Simulation summary

TaNb3B4 [Pm-3m], ε_[110] = -1.6%, uniaxial | DFT (r2SCAN) | V/N 12.1 A^3/atom
ZnGaGeN3 [Cc] | hybrid DFT (HSE06) | V/N 11.4 A^3/atom
TiIrSi2 [Pmc21] | optPBE-vdW | V/N 14.6 A^3/atom
RbCdMnCl5 [C2/c] | r2SCAN+U+rVV10 | V/N 28.3 A^3/atom
Tm3O4F [R-3m] | DFT (r2SCAN) | V/N 12.6 A^3/atom
Sc6S2Se2Te5 [C2/m], external pressure of 0.5 GPa | r2SCAN+D3(BJ) | V/N 26.7 A^3/atom
ScTiPd6 [P4/mmm], +2% isotropic strain within the (001) plane | DFT (PBEsol) | V/N 15.1 A^3/atom
LiAgC2 [P-6m2], +3% biaxial strain in the (0001) plane | DFT (r2SCAN) | V/N 17.3 A^3/atom